formula	symmetry	method	result
Pt2CuAgGa4	Pm	MACE-MPA-0 (machine-learned potential)	unit cell volume 133.6 Å³; number of atoms in the cell 8
alpha-FeP4	P21/c	DFT (r2SCAN)	unit cell volume 431.1 Å³; number of formula units Z 6; volume per atom 14.37 Å³
Ga₄P₂AsSb	No. 25	PET-MAD-S 1.6 (machine-learned potential)	unit cell volume 182.8 Å³; number of formula units Z 1
La₃YO₆	No. 156	MACE-MPA-0 (machine-learned potential)	unit cell volume 158.8 Å³; number of atoms in the cell 10; volume per atom 15.88 Å³
YTaN₂O	No. 26	DFT (PBEsol)	unit cell volume (Z = 2) 124.2 Å³
Ti₃Nb₃CN₅	No. 156	DFT (PBEsol)	unit cell volume 120.1 Å³; number of atoms in the cell 12; volume per atom 10.01 Å³
Pd₆AuCu	No. 123	hybrid DFT (HSE06)	unit cell volume (Z = 1) 119.3 Å³
CrB-type NiB	-	CHGNet 0.3.0 (machine-learned potential)	unit cell volume 64.34 Å³; number of atoms in the cell 8
K₃BAs₂	No. 15	DFT (r2SCAN)	unit cell volume 745.4 Å³; number of formula units Z 4
Pt	No. 225	LAK	unit cell volume (4 atoms) 64.16 Å³; volume per atom 16.04 Å³
LaIr₅Si₂	No. 71	DFT (r2SCAN)	unit cell volume 260.0 Å³; number of formula units Z 2; volume per atom 16.25 Å³
Nb₆C₅P	No. 162	SevenNet-0 (machine-learned potential)	unit cell volume (12 atoms) 147.8 Å³
Sr₂NiCuSb₂	No. 187	GAM	unit cell volume (6 atoms) 163.5 Å³; volume per atom 27.25 Å³
Si₂C₃	No. 119	DFT (PBEsol)	unit cell volume (Z = 4) 187.7 Å³
Zr₂BCl₂	No. 166	vdW-DF3-opt2	unit cell volume (hexagonal axes, 15 atoms) 284.1 Å³
Ni₂O(CN₂)	No. 187	r2SCAN+rVV10	unit cell volume (Z = 1) 55.74 Å³
HfZrSe₁₀	No. 38	optB88-vdW	unit cell volume (24 atoms) 643.9 Å³; volume per atom 26.83 Å³
In₄BP₃Sb₂	No. 160	vdW-DF2	unit cell volume (hexagonal axes, Z = 3) 909.6 Å³
double perovskite Ba₂NiWO₆	-	MACE-MPA-0 (machine-learned potential)	unit cell volume 552.2 Å³; number of atoms in the cell 40; volume per atom 13.80 Å³
InSnO₃	No. 162	optPBE-vdW	unit cell volume (10 atoms) 178.1 Å³; volume per atom 17.81 Å³
Ag₉InSn₂	No. 187	DFT (PBE)	unit cell volume 239.3 Å³; number of formula units Z 1; volume per atom 19.94 Å³
Na₂NiBiF₇	No. 46	PBE+U	unit cell volume (44 atoms) 655.6 Å³
Cd₂MgSeTe₂	No. 5	DFT (PBEsol)	unit cell volume 324.5 Å³; number of atoms in the cell 12; volume per atom 27.05 Å³
Ge₂ZrTiO₈	No. 21	PBEsol+U	unit cell volume (24 atoms) 282.4 Å³
MnFeHfSi2	I-4m2	PET-OMat-S (machine-learned potential)	unit cell volume (10 atoms) 139.7 Å³; volume per atom 13.97 Å³
Ag₂Cu₇	No. 162	DFT (r2SCAN)	unit cell volume 115.7 Å³; number of formula units Z 1
Ba₇PbCl₁₆	No. 225	DFT (PBEsol)	unit cell volume 2971 Å³; number of atoms in the cell 96; volume per atom 30.95 Å³
NaAuI₄	No. 22	DFT (PBE)	unit cell volume (72 atoms) 7253 Å³
TiNbO₄	No. 18	r2SCAN+U	unit cell volume (Z = 2) 135.4 Å³
TaIrCu₄	No. 216	DFT (r2SCAN)	unit cell volume 301.2 Å³; number of formula units Z 4
sphalerite ZnSe	-	revPBE	unit cell volume 200.0 Å³; number of formula units Z 4
GaAl₅Sb₃As₃	No. 156	PET-OMAD-S (machine-learned potential)	unit cell volume 310.9 Å³; number of atoms in the cell 12